Simulation summary

CuGa$_2$ in Fm$\bar{3}$m was studied in r2SCAN meta-GGA, where its unit-cell volume equals 190.1 Å³ and its number of formula units Z equals 4.

Within r2SCAN meta-GGA, BeNiZn in I4mm is found to have a conventional cell volume of 62.40 Å³ and a number of formula units Z of 2.

Within HSE06 hybrid DFT, AlS$_2$Se$_2$W in Cmmm is found to have a unit cell volume (12 atoms) of 246.5 Å³.

Rb2ZrSe3 in C2/c was studied in HSEsol, where its volume of the conventional unit cell (Z = 4) equals 811.7 Å³.

Be$_2$Cd$_3$Te$_6$Zn in P1 was studied in SevenNet-0+D3(BJ) (machine-learned potential), where its volume of the conventional unit cell equals 343.5 Å³ and its number of formula units Z equals 1.

H$_2$SSi in C2/m was studied in r2SCAN+D4, where its unit cell volume equals 244.3 Å³ and its number of atoms in the cell equals 16.

IMgPZn in P3m1 was studied in r2SCAN meta-GGA, where its unit cell volume (Z = 1) equals 114.3 Å³.

TiHgSe2 in R3m was studied in PET-MAD-S 1.6 (machine-learned potential), where its volume of the unit cell (hexagonal axes) equals 297.2 Å³, its number of atoms in the cell equals 12 and its volume per atom equals 24.76 Å³.